First-principles data

Compound	Space group	Case	Method	Result
Cu2TaGe	P4/mmm	-	DFT-r2SCAN	reflectance at 450 nm 46 %; reflectance at 550 nm 47 %; reflectance at 633 nm 45 %; reflectance at 650 nm 45 %
Au3 Cu5 Pd3	Cm	-	DFT-r2SCAN	bulk modulus K 166 GPa
Ge1 Mo2 Nb4 Si3	Cm	-	DFT-r2SCAN	heat of formation -0.53 eV per atom
BaMnSe2	P21/c	-	r²SCAN+rVV10	avg. Bader charge (Ba) 1.45 e; avg. Bader charge (Mn) 1.08 e; avg. Bader charge (Se) -1.27 e
Hf3 N1 Zn1	C2/m	-	DFT-r2SCAN	D(EF) with spin-orbit interaction 0.29 per eV per atom; cohesion energy calculated with SO coupling 5.77 eV per atom
Cr4 Ti1 V1	F-43m	-	DFT-HSE06	lowest optical-branch frequency at the BZ center (negative for an imaginary mode) 238.2 cm-1
Zr4CN3	Amm2	on the lattice of Nb4CN3	DFT-r2SCAN	e-ph coupling constant 0.838; conduction-electron mean free path at 300 K 2.744 nm
Ca1 O4 Pd2	I4_1/a	-	DFT-r2SCAN	O quadrupolar coupling constant CQ (absolute value) 4.22 MHz; position of the highest-frequency peak in the oxygen NQR spectrum 1.15 MHz
Al1 N1 V2	P6_3/mmc	-	DFT-r2SCAN	highest magnetic moment on any atom 0.72 Bohr magnetons; magnetization 0.00 T; absolute DOS spin polarization at EF 0.00 %; ferromagnetic stabilization energy relative to the lowest competing magnetic order -14 meV per magnetic atom
Ni3 Sr1 Zn6	R3m	-	DFT-r2SCAN	CIE 1976 lightness 80; a* coordinate in CIELAB color space 1; b* (CIELAB color) -1; C* 2
beryllium polonide (BePo)	P6_3mc	-	r²SCAN+rVV10	bulk modulus K 52 GPa
SrIn2I4	C2/m	at 4 GPa	DD-r²SCANH+SOC	computed band gap 2.41 eV